Task: estimate the DFT (r2SCAN) result for orthorhombic CePtSn (Pnma, #62).
Answer: cell volume 280.4 Å³ and number of formula units Z 4

Q: What does DFT (PBEsol) give for trigonal MoMnGaC (P3̄m1, #164)?
A: The volume of the conventional unit cell (Z = 2) is 95.39 Å³.

Q: What does DFT (r2SCAN) give for orthorhombic Ga₂AlN₂P (Imm2, #44)?
A: The unit cell volume (Z = 2) is 165.6 Å³ and the volume per atom is 13.80 Å³.

Q: What does r2SCAN+rVV10 give for orthorhombic CsAg₂PS₄ (I222, #23)?
A: The volume of the unit cell (Z = 2) is 402.4 Å³.